Compound & Symmetry & Method & Result \\
\hline
Pd2CuAl3 & P-3m1 & r2SCAN meta-GGA & unit cell volume 82.74 Å³; number of formula units Z 1 \\
BaAg$_5$ & #191 & r2SCAN+rVV10 & unit-cell volume 132.8 Å³; number of atoms in the cell 6; volume per atom 22.13 Å³ \\
Mg$_2$CdZn$_2$Se$_5$ & #44 & r2SCAN meta-GGA & unit cell volume 505.0 Å³; number of formula units Z 2; volume per atom 25.25 Å³ \\
corundum-type V2O3 & R-3c & HSE06 hybrid DFT & volume of the conventional unit cell (hexagonal axes) 303.3 Å³; number of formula units Z 6 \\
HfTiO4 & R-3m & SevenNet-l3i5 (machine-learned potential) & unit cell volume (hexagonal axes) 182.5 Å³; number of atoms in the cell 18 \\
Mg$_5$CBi$_2$ & #62 & r2SCAN+rVV10 & unit-cell volume 703.4 Å³; number of atoms in the cell 32 \\
CIn$_4$Cl$_6$O & #160 & r2SCAN+rVV10 & volume of the unit cell (hexagonal axes) 1063 Å³; number of formula units Z 3 \\
Pb$_2$ZrNbO$_6$ & #123 & DFT-LDA & conventional cell volume 134.7 Å³; number of formula units Z 1; volume per atom 13.47 Å³ \\
Pb2TeS & P4/mmm & GGA-PBE & conventional cell volume 125.9 Å³; number of atoms in the cell 4 \\
Hf$_2$W$_4$Co$_6$Si & #166 & r2SCAN meta-GGA & cell volume V (hexagonal axes) 513.6 Å³; number of formula units Z 3 \\
TaRu$_5$ & #189 & HSE06 hybrid DFT & unit cell volume (Z = 1) 83.79 Å³ \\
InAlO3 & R3c & DFT-LDA & volume of the conventional unit cell (hexagonal axes) 298.9 Å³; number of formula units Z 6; volume per atom 9.963 Å³ \\